Computed values

α-quartz silicon(IV) oxide, substitutional hafnium on the silicon site paired with substitutional carbon on the oxygen site | r2SCAN meta-GGA (remark: C_O–Hf_Si(+2) may not be converged; the host may rearrange around C_O–Hf_Si(+2)) | complex binding energy for (C_O-Hf_Si)²⁺ formed from C_O²⁺ + Hf_Si⁰ (positive if bound) 1.15 eV
ferroelectric orthorhombic hafnium(IV) oxide, substitutional silicon on the hafnium site paired with substitutional fluorine on the oxygen site | r2SCAN meta-GGA (remark: some electrons of F_O–Si_Hf(-2) may be the host's own) | complex binding energy for (F_O-Si_Hf)²⁻ formed from F_O⁰ + Si_Hf²⁻ (positive if bound) 1.14 eV
4H-carborundum, substitutional boron on the silicon site paired with substitutional boron on the silicon site | r2SCAN meta-GGA | complex binding energy for (B_Si-B_Si)²⁻ formed from B_Si⁻ + B_Si⁻ (positive if bound) -0.55 eV
wurtzite zinc monoxide, substitutional lithium on the zinc site paired with substitutional gallium on the zinc site | HSE06 hybrid DFT (remark: a level of Li_Zn(0) may be missing; Li_Zn probably holds its hole too weakly here) | complex binding energy for Fermi energy at the valence band edge (positive if bound) 0.41 eV | complex binding energy for neutral pair from neutral constituents (positive if bound) 2.94 eV
HfZrO4 (Pc), F on O's site next to La on Hf's site, an ordered alloy | PBE0 | complex binding energy for (F_O-La_Hf)⁺ formed from F_O⁺ + La_Hf⁰ (positive if bound) 0.19 eV | complex binding energy for (F_O-La_Hf)⁰ formed from F_O⁺ + La_Hf⁻ (positive if bound) 0.34 eV | complex binding energy for (F_O-La_Hf)⁻ formed from F_O⁰ + La_Hf⁻ (positive if bound) 0.34 eV | complex binding energy for (F_O-La_Hf)²⁻ formed from F_O⁻ + La_Hf⁻ (positive if bound) 0.40 eV
2H-WS2 (P63/mmc), N on S's site next to a vacancy of W | HSE06 hybrid DFT (remark: N_S–v_W(-3) may not be converged; v_W(-3) may not be converged) | complex binding energy for Fermi energy at the conduction band edge (positive if bound) -1.08 eV
tetragonal rutile tin(IV) oxide, substitutional zinc on the tin site paired with substitutional nitrogen on the oxygen site | HSE06 hybrid DFT (remark: N_O–Zn_Sn(+5) may not be converged; N_O(+4) may not be converged; the host may rearrange around N_O(+4)) | complex binding energy for (N_O-Zn_Sn)⁵⁺ formed from N_O⁴⁺ + Zn_Sn⁺ (positive if bound) 4.93 eV
θ-aluminum(III) oxide, oxygen–aluminum divacancy | PBE0 (remark: v_Al(-3) may not be converged) | complex binding energy for (V_Al-V_O)⁻ formed from V_Al³⁻ + V_O²⁺ (positive if bound) 4.58 eV | complex binding energy for (V_Al-V_O)²⁻ formed from V_Al³⁻ + V_O⁺ (positive if bound) 2.89 eV | complex binding energy for (V_Al-V_O)³⁻ formed from V_Al³⁻ + V_O⁰ (positive if bound) 0.27 eV
α-quartz germanium(IV) oxide, substitutional yttrium on the germanium site paired with substitutional aluminum on the germanium site | r2SCAN meta-GGA (remark: Al_Ge–Y_Ge can rearrange into a lower defect; Y_Ge can rearrange into a lower defect) | complex binding energy for (Al_Ge-Y_Ge)⁰ formed from Al_Ge⁰ + Y_Ge⁰ (positive if bound) 1.32 eV | complex binding energy for (Al_Ge-Y_Ge)⁻ formed from Al_Ge⁻ + Y_Ge⁰ (positive if bound) 0.37 eV | complex binding energy for (Al_Ge-Y_Ge)²⁻ formed from Al_Ge⁻ + Y_Ge⁻ (positive if bound) -0.80 eV
fluorite calcium difluoride, substitutional yttrium on the calcium site paired with substitutional oxygen on the fluorine site | HSE06 hybrid DFT (remark: the host may rearrange around O_F–Y_Ca(+2); the host may rearrange around O_F(+2)) | complex binding energy for Fermi level at the host's own trapped hole's level (positive if bound) -0.92 eV
diamond cubic elemental silicon (Fd-3m), nickel interstitial defect paired with a substitutional boron impurity | r2SCAN meta-GGA | complex binding energy for (B_Si-Ni_i)⁻ formed from B_Si⁻ + Ni_i⁰ (positive if bound) 0.14 eV
β-gallium sesquioxide, missing gallium atom paired with substitutional sulfur on the oxygen site | PBE0 (remark: S_O–v_Ga(+5) may not be converged; S_O–v_Ga can rearrange into a lower defect; S_O(+4) may not be converged; the host may rearrange around S_O(+4); v_Ga(+1) can rearrange into a lower defect; the host may rearrange around v_Ga(+1); v_Ga can rearrange into a lower defect) | complex binding energy for (S_O-V_Ga)⁵⁺ formed from S_O⁴⁺ + V_Ga⁺ (positive if bound) 7.35 eV
InGaZnO4 (P2/m), Sn on In's site next to W on In's site, an ordered alloy | PBE0 (remark: Sn_In–W_In(+4) may not be converged; W_In(+3) may not be converged) | complex binding energy for (Sn_In-W_In)⁴⁺ formed from Sn_In⁺ + W_In³⁺ (positive if bound) -0.88 eV
w-aluminium nitride, substitutional magnesium on the aluminum site paired with substitutional germanium on the aluminum site | HSE06 hybrid DFT | complex binding energy for Fermi energy at the valence band edge (positive if bound) 0.13 eV | complex binding energy for Fermi energy at mid-gap (positive if bound) 0.59 eV | complex binding energy for Fermi energy at the conduction band edge (positive if bound) -0.28 eV | complex binding energy for neutral pair from neutral constituents (positive if bound) 5.15 eV
wurtzite GaN (P63mc), Si on Ga's site next to a vacancy of N | HSE06 hybrid DFT (remark: Si_Ga–v_N(+4) may not be converged) | complex binding energy for (Si_Ga-V_N)⁴⁺ formed from Si_Ga⁺ + V_N³⁺ (positive if bound) -1.47 eV
h-boron nitride (P6_3/mmc), substitutional magnesium on the boron site paired with a boron-on-nitrogen antisite | r2SCAN meta-GGA | complex binding energy for (B_N-Mg_B)⁺ formed from B_N⁰ + Mg_B⁺ (positive if bound) 4.85 eV | complex binding energy for (B_N-Mg_B)⁰ formed from B_N⁰ + Mg_B⁰ (positive if bound) 3.32 eV | complex binding energy for (B_N-Mg_B)⁻ formed from B_N⁰ + Mg_B⁻ (positive if bound) 2.40 eV
monoclinic zirconium(IV) oxide, substitutional chlorine on the oxygen site paired with substitutional carbon on the oxygen site | HSE06 hybrid DFT (remark: the host may rearrange around C_O–Cl_O(+7); C_O–Cl_O(+7) may not be converged; C_O(+6) may not be converged; a level of C_O–Cl_O may be missing) | complex binding energy for (C_O-Cl_O)⁷⁺ formed from C_O⁶⁺ + Cl_O⁺ (positive if bound) -0.22 eV
zircon-type ZrSiO4, missing silicon atom paired with substitutional phosphorus on the silicon site | HSE06 hybrid DFT (remark: the host may rearrange around P_Si–v_Si(+3); P_Si–v_Si(+3) has rearranged away from the named sites; P_Si–v_Si can rearrange into a lower defect; a lower state of P_Si–v_Si(+3) may be missing; v_Si(0) can rearrange into a lower defect; the host may rearrange around v_Si(0); v_Si can rearrange into a lower defect) | complex binding energy for (P_Si-V_Si)³⁺ formed from P_Si⁺ + V_Si⁰ + 2 h⁺ (positive if bound) 1.77 eV
diamond-cubic Ge (Fd-3m), vacancy of Ge next to interstitial F | r2SCAN meta-GGA | complex binding energy for (V_Ge-F_i)⁺ formed from V_Ge⁰ + F_i⁺ (positive if bound) 1.52 eV | complex binding energy for (V_Ge-F_i)⁰ formed from V_Ge⁻ + F_i⁺ (positive if bound) 1.72 eV | complex binding energy for (V_Ge-F_i)⁻ formed from V_Ge⁰ + F_i⁻ (positive if bound) 1.26 eV | complex binding energy for (V_Ge-F_i)²⁻ formed from V_Ge⁻ + F_i⁻ (positive if bound) 1.02 eV | complex binding energy for (V_Ge-F_i)³⁻ formed from V_Ge²⁻ + F_i⁻ (positive if bound) 0.67 eV
ZB gallium monoarsenide, missing arsenic atom paired with substitutional indium on the gallium site | HSE06 hybrid DFT (remark: v_As can rearrange into a lower defect) | complex binding energy for (In_Ga-V_As)⁺ formed from In_Ga⁰ + V_As⁺ (positive if bound) 0.62 eV | complex binding energy for (In_Ga-V_As)⁻ formed from In_Ga⁰ + V_As⁻ (positive if bound) 0.51 eV | complex binding energy for (In_Ga-V_As)²⁻ formed from In_Ga⁰ + V_As⁻ + e⁻ (positive if bound) 0.55 eV
Si2N2O (Cmc21), B on Si's site next to P on Si's site | PBE0 | complex binding energy for (B_Si-P_Si)⁺ formed from B_Si⁰ + P_Si⁺ (positive if bound) 0.24 eV | complex binding energy for (B_Si-P_Si)⁰ formed from B_Si⁻ + P_Si⁺ (positive if bound) 1.07 eV | complex binding energy for (B_Si-P_Si)²⁻ formed from B_Si⁻ + P_Si⁻ (positive if bound) -0.13 eV
cubic diamond (carbon), aluminum-vacancy complex | HSE06 hybrid DFT (remark: Al_C–v_C(-3) may not be converged) | complex binding energy for Fermi energy at the conduction band edge (positive if bound) 7.30 eV
beta-trisilicon tetranitride, missing nitrogen atom paired with a silicon-on-nitrogen antisite | PBE0 | complex binding energy for (Si_N-V_N)³⁺ formed from Si_N²⁺ + V_N⁺ (positive if bound) -0.07 eV | complex binding energy for (Si_N-V_N)²⁺ formed from Si_N⁺ + V_N⁺ (positive if bound) 0.05 eV | complex binding energy for (Si_N-V_N)⁺ formed from Si_N⁺ + V_N⁰ (positive if bound) 1.17 eV | complex binding energy for (Si_N-V_N)⁰ formed from Si_N⁺ + V_N⁻ (positive if bound) 2.34 eV | complex binding energy for (Si_N-V_N)²⁻ formed from Si_N⁻ + V_N⁻ (positive if bound) 1.54 eV | complex binding energy for (Si_N-V_N)³⁻ formed from Si_N⁻ + V_N²⁻ (positive if bound) 1.15 eV
bixbyite diindium trioxide (Ia-3), substitutional molybdenum on the indium site paired with substitutional hafnium on the indium site | HSE06 hybrid DFT (remark: Hf_In–Mo_In(+4) may not be converged) | complex binding energy for Fermi level at the host's own trapped hole's level (positive if bound) -0.93 eV | complex binding energy for Fermi energy at mid-gap (positive if bound) -0.93 eV